Calculated properties

When KNaTl2Cl4 (P2/m) is calculated with r2SCAN meta-GGA, the mass per unit volume is 4.250 g cm⁻³, the avg. NN distance rNN is 3.020 Å, the lattice constant a is 7.521 Å, the lattice parameter b is 4.339 Å, the lattice parameter c is 7.746 Å and the conventional-cell β is 108.8 degrees.

We ran r2SCAN meta-GGA on Ti3Co2Pd (P4/mmm) and found that its V/N is 14.1 Å³ per atom.